Calculated properties

When BaAu2 in P6/mmm is calculated with PET-OMat-S (machine-learned potential), the cell volume is 88.15 Å³ and the number of formula units Z is 1.
When Al2Si in Imma is calculated with r2SCAN, the cell volume (Z = 52) is 2713 Å³ and the volume per atom is 17.39 Å³.
We ran LDA on gamma''-NbNi3 in I4/mmm and found that its cell volume (8 atoms) is 93.59 Å³.
When Mg3CdSnSiO8 in R3m is calculated with vdW-DF2, the cell volume (hexagonal axes) is 507.5 Å³ and the number of formula units Z is 3.
When cubic iron germanide is calculated with revPBE, the cell volume is 103.3 Å³ and the number of atoms in the cell is 8.
We ran r2SCAN on La2CuGaO6 in R-3 and found that its cell volume (hexagonal axes, 30 atoms) is 351.9 Å³ and its volume per atom is 11.73 Å³.
We ran optPBE-vdW on TaWAs2 in Imm2 and found that its cell volume (8 atoms) is 138.2 Å³ and its volume per atom is 17.27 Å³.
When La2RhP in Amm2 is calculated with r2SCAN, the cell volume is 195.9 Å³ and the number of atoms in the cell is 8.
We ran r2SCAN on Ta2S5 in C2/m and found that its cell volume (Z = 2) is 420.2 Å³.
When Mg3Ni2Cu in Cmmm is calculated with PET-OMat-S (machine-learned potential), the cell volume (12 atoms) is 173.8 Å³ and the volume per atom is 14.48 Å³.
We ran r2SCAN on NiFe2Al2Te3 in P-3m1 and found that its cell volume is 373.0 Å³, its number of atoms in the cell is 16 and its volume per atom is 23.31 Å³.
When Ag5NiSn2 in Pmm2 is calculated with PBE, the cell volume (8 atoms) is 146.3 Å³ and the volume per atom is 18.29 Å³.
We ran r2SCAN on CdZnO2 in I-42d and found that its cell volume is 223.4 Å³ and its number of formula units Z is 4.
When La3Pt3InGaSn in Pm is calculated with PBEsol, the cell volume (9 atoms) is 201.7 Å³.
When Ti3C2As in P6_3/mmc is calculated with PBEsol, the cell volume is 142.7 Å³, the number of formula units Z is 2 and the volume per atom is 11.89 Å³.
We ran r2SCAN on TaCr3H8 in Pm-3m and found that its cell volume (Z = 1) is 85.80 Å³.
We ran PBEsol on Fe2B in I4/mcm and found that its cell volume is 103.4 Å³ and its number of formula units Z is 4.
When Zr2TiS4Se2 in P3m1 is calculated with PET-MAD-S 1.6+D3(BJ) (machine-learned potential), the cell volume is 201.6 Å³, the number of atoms in the cell is 9 and the volume per atom is 22.39 Å³.
We ran LDA on zincblende gallium arsenide in F-43m and found that its cell volume (8 atoms) is 178.7 Å³.
When ScMo5 in Cmmm is calculated with r2SCAN, the cell volume is 194.4 Å³ and the number of atoms in the cell is 12.
We ran r2SCAN on SrCu2Te2 in I4/mmm and found that its cell volume (10 atoms) is 244.7 Å³ and its volume per atom is 24.47 Å³.
When ZnCd2S3 in P-3m1 is calculated with HSE06, the cell volume (Z = 1) is 113.6 Å³ and the volume per atom is 18.94 Å³.
We ran PET-MAD-S 1.6+D3(BJ) (machine-learned potential) on zirconium silicate in I4_1/amd and found that its cell volume (24 atoms) is 260.9 Å³.
When CsSrFe4As4 in C2/m is calculated with SevenNet-l3i5 (machine-learned potential), the cell volume is 399.6 Å³ and the number of formula units Z is 2.
When Ba2GaTaO6 in Fm-3m is calculated with LAK, the cell volume is 539.8 Å³, the number of formula units Z is 4 and the volume per atom is 13.50 Å³.
We ran r2SCAN on ThAl2 in P6_3/mmc and found that its cell volume (12 atoms) is 258.6 Å³.
We ran SevenNet-0 (machine-learned potential) on KTi3O6 in P21/m and found that its cell volume is 248.2 Å³, its number of formula units Z is 2 and its volume per atom is 12.41 Å³.
When WMoO6 in Cmmm is calculated with PBEsol, the cell volume is 718.0 Å³, the number of formula units Z is 6 and the volume per atom is 14.96 Å³.
When HfReTc in Imma is calculated with r2SCAN, the cell volume is 202.9 Å³, the number of formula units Z is 4 and the volume per atom is 16.91 Å³.
When Mg6ZnSe3Te4 in R3m is calculated with r2SCAN, the cell volume (hexagonal axes, 42 atoms) is 1249 Å³.
When BeSiP2 in I-42d is calculated with PBEsol, the cell volume is 264.0 Å³ and the number of atoms in the cell is 16.
We ran PBEsol on Cd2Zn2Se3Te in R3m and found that its cell volume (hexagonal axes) is 638.6 Å³ and its number of formula units Z is 3.